Computed values

We ran r2SCAN meta-GGA on CdCrPa2O8 in I-4 and found that its effective mass of electrons is 7.60 mₑ.

When ZnCoCl4 in C2221 is calculated with r²SCAN+U+rVV10, the electron density-of-states effective mass is 6.2 mₑ, the effective conduction band density of states (300 K) is 3.9e+20 cm^-3, the energy offset of the next same-spin conduction band is 0.04 eV, the hole effective mass m_p* is 6.1 mₑ, the hole density-of-states effective mass is 7.5 mₑ and the effective DOS N_v (T = 300 K) is 5.1e+20 cm^-3.

We ran r2SCAN meta-GGA on a-Si0.82Al0.18OxNy (N/(N+O) = 0.58) (remark: a learned potential made the glass) and found that its static dielectric constant is 7.33.

We ran r2SCAN meta-GGA on Na6InSn2 in R-3m and found that its unscreened intraband plasma energy is 2.19 eV, its first (lowest) plasmon energy is 9.49 eV, its solar absorptance α_s (opaque) is 56 %, its daylight transmittance of a 10 nm film is 35 %, its spectral extent of optical hyperbolicity is 0.00 eV and its interband ε_2 averaged over 800–2500 nm is 12.

When the P_{N} defect in In4NAs3 in P-4m2 (1/4 substitution) is calculated with r²SCAN+D3(BJ)-ATM, the ΔE_sub is -1.56 eV.

When NaAuSe in P63/mmc is calculated with DFT-LDA, the C44 is 8.86 GPa, the ν_H is 0.377, the polycrystalline P-wave velocity is 2.884 km s⁻¹, the polycrystalline transverse sound velocity is 1.281 km s⁻¹ and the Debye temperature derived from elastic moduli is 154.7 K.

When Zr6SnSi in Pm-3 is calculated with HSE06 hybrid DFT, the average volume per atom is 21.1 Å³ per atom.

We ran phonons alone in r²SCAN, at 300 K on La2NiP in Cmcm and found that its electron MFP at 300 K (r²SCAN, incl. SOC correction if any) is 4.5 nm and its phonon-limited electrical resistivity at 300 K is 71.34 μΩ cm.